Calculated properties

| compound | symmetry | functional | remark | result |
|---|---|---|---|---|
| tetragonal CuSm2BaO5 | No. 127 | DFT (r2SCAN) | - | G-modulus 71 GPa; modulus of elasticity in tension 181 GPa |
| non-crystalline Sr0.4Al0.3Si0.3O1.45 | - | r2SCAN+rVV10 | a learned potential made the glass | Born effective charge averaged over Al atoms 2.56 e; Born effective charge averaged over O atoms -1.80 e; Born effective charge averaged over Si atoms 2.93 e; Born effective charge averaged over Sr atoms 2.41 e |